Calculated properties

BaCu2SnSe4 (CBTSe) (space group I222) was studied in r2SCAN + spin-orbit coupling, where its valence spin splitting equals 0.00 meV, its valence spin splitting coefficient α equals 0.09 eV Å, its conduction spin splitting equals 0.00 meV and its conduction spin splitting coefficient α equals 0.08 eV Å.
hydrochlorothiazide form I (C7H8ClN3O4S2) was studied in r2SCAN + spin-orbit coupling, where its valence spin splitting equals 0.00 meV and its conduction spin splitting equals 0.00 meV.